First-principles data

HSE predicts that LuAl2N3 (Imm2) has a lowest optical phonon at the zone centre (negative if imaginary) of 161.6 cm⁻¹.
RPA+ on HSE06's orbitals gives interstitial Hf diffusion in GaAs (doubly positive, unpaired electrons: 2) (remark: The search reached its limit of time before it had tried every likely hop, so a lower path is likelier than usual; If the spin changes on the way, to 0 unpaired electrons, the barrier in r2SCAN could be as low as 0.98 eV; If the spin changes on the way, to 0 unpaired electrons, the barrier in HSE06 could be as low as 1.01 eV) a migration barrier (in all three dimensions) of 1.73 eV.
Boltzmann equation in PET-MAD, on a structure that the potential relaxed and DFT didn't predicts that monoclinic KBaCdGaTe4 (C2/c, no. 15) (temperature: 300) has a share of the lattice thermal conductivity that is tunnelling between modes at 300 K by the Boltzmann equation in a learned potential of 41.98 %, a share of the heat-carrying phonons' scattering that is by four-phonon collisions at 300 K by the Boltzmann equation in a learned potential of 13.4 %, a free path beyond which half of the heat is carried at 300 K by the Boltzmann equation in a learned potential of 17.9 nm, a lattice thermal conductivity along a at 300 K by the Boltzmann equation in a learned potential of 0.34 W/(m K), a lattice thermal conductivity along b at 300 K by the Boltzmann equation in a learned potential of 0.37 W/(m K) and a lattice thermal conductivity along c at 300 K by the Boltzmann equation in a learned potential of 0.29 W/(m K).
r²SCAN + spin-orbit coupling predicts that hexagonal MnRhSn (P63/mmc, no. 194) has a magnetic anisotropy constant of 1.22 MJ/m³, a magnetic anisotropy energy of 0.38 meV per magnetic atom, a magnetic anisotropy field of 3.2 T, a magnetic hardness parameter of 1.29, a bound on the energy product of 183 kJ/m³ and a spin magnetisation of 0.96 T.
rev-vdW-DF2 gives trigonal Ti4S4Se3Te (P3m1, no. 156) a formation energy of -1.26 eV/atom.
r²SCAN+rVV10 predicts that trigonal Sr3Mg2Cu2Sb4 (P-3m1, no. 164) has an energy above hull of 11 meV/atom, a cohesive energy of 3.49 eV/atom, a density of 5.09 g/cm³ and a formation energy with spin-orbit coupling of -0.865 eV/atom.
r²SCAN + spin-orbit coupling predicts that electron transport in orthorhombic Ga2SeS2 (Imm2, no. 44) has a Seebeck coefficient at 900 K (doping 1e+18 per cm³) of -508 μV/K, a Seebeck coefficient at 900 K (doping 1e+19 per cm³) of -319 μV/K and a Seebeck coefficient at 900 K (doping 1e+20 per cm³) of -178 μV/K.
DD-r²SCANH gives rhombohedral COS (R3m, no. 160) (under 4 GPa pressure) a calculated smallest direct gap of 7.341 eV.
HSE predicts that In2Te5(I) has a calculated band gap of 1.33 eV.
r²SCAN+rVV10 gives Y3GaO6 (110) grown on cubic GeTe (110) a work of separation of 0.67 J/m², a shortest distance across of 1.95 Å and an interface dipole of -1.82 eV.
DFT-LDA predicts that trigonal Al3PAsSb (P3m1, no. 156) has a bulk modulus of 71 GPa.
r²SCAN predicts that tetragonal Hf2IrB2 (P4/mbm, no. 127) has a shear modulus of 177 GPa, a Young's modulus of 428 GPa, a Poisson ratio of 0.21, a density of 14.8 g/cm³, a hydrostatic bulk modulus of 245 GPa and a universal anisotropy index of 0.06.
r²SCAN+rVV10 gives a random alloy of ZnSn0.125Si0.875As2 (I-42d) a mixing energy of 6.4 meV/atom, an interaction parameter of 0.234 eV per shared site, a density of 4.87 g/cm³ and a volume above Vegard's law of 0.0 %.
HSEsol gives orthorhombic TiWCoPt (Pmmm, no. 47) a density of states within about 0.4 eV of the Fermi level of 0.611 states/eV per atom.
HSE gives a (111) slab of cubic Sr(NO3)2 (Pa-3, no. 205) (terminated by 3 O over 3 O and 3 N, from the bulk band edges) a surface ionization energy of 9.81 eV.
r²SCAN gives In5Te (Cm) a formation energy of -0.09 eV/atom.
Boltzmann equation in the hybrid HSE06 gives tetragonal CuAl3Sb2Se2 (P-4m2, no. 115) a share of the lattice thermal conductivity that is tunnelling between modes at 300 K by the Boltzmann equation in HSE06 of 1.24 %, a ratio of the best direction's lattice thermal conductivity to the worst's at 300 K by the Boltzmann equation in HSE06 of 1.60, a lattice thermal conductivity in its worst direction at 300 K by the Boltzmann equation in HSE06 of 5.39 W/(m K), a mean width of the phonons, as a share of their frequency, at 300 K by the Boltzmann equation in HSE06 of 1.58 %, a mean lattice thermal conductivity at 300 K by the Boltzmann equation in HSE06 of 7.56 W/(m K) and a mean lattice thermal conductivity in HSE06 at 300 K in grains of 20 nm of 1.93 W/(m K).
r²SCAN+rVV10 gives amorphous In–Ga–Te–Se (14 at.% In, 8 at.% Ga, 73 at.% Te and 5 at.% Se) (remark: a learned potential made the glass) a harmonic heat capacity (500 K) of 0.208 J/(g K) and a harmonic heat capacity (600 K) of 0.209 J/(g K).
r²SCAN+rVV10 gives Hf(0001) on Ti2N(110) (anti-rutile structure) a work of separation of 3.57 J/m², a work of adhesion (at most twice the metal's surface energy) of 3.57 J/m², a contact angle of 49.6 degrees and a spacing of 1.75 Å.
r²SCAN+D3(BJ) predicts that monoclinic ZrTiS6 (Pm, no. 6) has a lowest optical phonon at the zone centre (negative if imaginary) of 67.39 cm⁻¹.
r²SCAN predicts that tetragonal YNi2Ge2 (P4/nmm, no. 129) has a states at the Fermi level per eV per atom of its element (Y 4d) of 0.62, a states at the Fermi level per eV per atom of its element (Ni 3d) of 0.59, a states at the Fermi level per eV per atom of its element (Ge 4s) of 0.031 and a states at the Fermi level per eV per atom of its element (Ge 4p) of 0.32.
r²SCAN+rVV10 shifted to the HSE06 gap gives rhombohedral BaSrSbI (R3m, no. 160) a refractive index at 589 nm (across c) of 3.05 and a refractive index at 589 nm (along c) of 2.86.
HSE gives tetragonal NaLaNb2O7 (I-4m2, no. 119) a calculated least direct gap of 3.33 eV and a calculated band gap with spin-orbit coupling of 3.07 eV.
r²SCAN predicts that orthorhombic La3Ni2Sn2 (Immm, no. 71) has a unscreened plasma energy of free electrons of 2.03 eV, a least unscreened plasma energy over polarisations of 1.42 eV, a lowest plasmon of 12.30 eV, a sunlight absorbed by an opaque piece of 49 %, a daylight through a 10 nm film of 31 % and a width of hyperbolic range of 0.00 eV.
r²SCAN+rVV10 gives osmium-189 Mössbauer spectra of trigonal CsAgOsBr6 (P312, no. 149) an isomer shift against a source of ¹⁸⁹Ir (Os) of 1.18 mm/s.
AM05+SOC gives Na2InGaTe4 (I-4) a calculated band gap of 1.24 eV.
r²SCAN predicts that hexagonal Sr3AlN3 (P63/m, no. 176) (300 K) has a lattice thermal conductivity within one 100 nm grain (a) of 2.5 W/(m K), a lattice thermal conductivity within one 100 nm grain (b) of 2.5 W/(m K) and a lattice thermal conductivity within one 100 nm grain (c) of 4.2 W/(m K).
r²SCAN gives a neutral Sc antisite on the In site (site 3 of 3) in orthorhombic Sc5In3N8 (Cmmm, no. 65) (32-atom host supercell) a mean outward shift of the defect site's first shell of neighbours of -0.048 Å and a largest shift of a host atom of 0.079 Å.
r²SCAN predicts that monoclinic Mg3Pd7 (C2/m, no. 12) has a states at the Fermi level per eV per atom of its element (Pd 4d) of 0.65.
r²SCAN+rVV10 gives monoclinic NaW2O2F9 (P2/c, no. 13) a formation energy of -2.87 eV/atom.
PET-MAD-S 1.6 (machine-learned potential) gives ZrAsS (Immm) (remark: without LO-TO splitting) a highest zone-center phonon frequency of 317 cm-1.
r²SCAN+U predicts that rhombohedral NiReF6 (R-3, no. 148) has a shear modulus of 28.7 GPa, a Young's modulus of 68.2 GPa, a Poisson ratio of 0.19, a density of 5.94 g/cm³, a hydrostatic bulk modulus of 33.2 GPa and a universal anisotropy index of 3.2.